First-principles data

r2SCAN, for the best-conducting or the mean polarisation run on L12 Mg3In finished: energy of the lowest plasmon for the best-conducting or the mean polarisation = 11.53 eV
r2SCAN, for the best-conducting or the mean polarisation run on BaSr2Hf6N9 in P63/mmc finished: energy of the lowest plasmon for the best-conducting or the mean polarisation = 1.92 eV
r2SCAN, for the best-conducting or the mean polarisation run on Pr2Au3Sb in Pmm2 (remark: above a zero of ε1 at 1.63 eV that is too damped to count) finished: energy of the lowest plasmon for the best-conducting or the mean polarisation = 12.25 eV
r2SCAN, for the best-conducting or the mean polarisation run on In2Sb4Te in R-3m, rhombohedral (remark: above a zero of ε1 at 0.24 eV that is too damped to count) finished: energy of the lowest plasmon for the best-conducting or the mean polarisation = 14.26 eV
r2SCAN, for the best-conducting or the mean polarisation run on Sr7Bi2F10 (strontium bismuth fluoride) in I4/mmm, tetragonal finished: energy of the lowest plasmon for the best-conducting or the mean polarisation = 2.28 eV
r2SCAN+rVV10, for the best-conducting or the mean polarisation run on Mg2Zr3N5 (magnesium zirconium nitride) in I4/mmm, tetragonal finished: energy of the lowest plasmon for the best-conducting or the mean polarisation = 1.82 eV
PBEsol, for the best-conducting or the mean polarisation run on K3C4S in R-3m, rhombohedral, wavelength: 1064, thickness: 10 finished: energy of the lowest plasmon for the best-conducting or the mean polarisation = 1.66 eV
r2SCAN+rVV10, for the best-conducting or the mean polarisation run on KNb5Te8 (potassium niobium telluride) in C2/m, monoclinic (remark: above a zero of ε1 at 0.50 eV that is too damped to count) finished: energy of the lowest plasmon for the best-conducting or the mean polarisation = 17.50 eV
r2SCAN, for the best-conducting or the mean polarisation run on La3Ta2N6 (lanthanum tantalum nitride) in I4/mmm, tetragonal finished: energy of the lowest plasmon for the best-conducting or the mean polarisation = 1.20 eV
r2SCAN, for the best-conducting or the mean polarisation run on Li12MgZn12In4Ge16 in I-43m, cubic finished: energy of the lowest plasmon for the best-conducting or the mean polarisation = 2.32 eV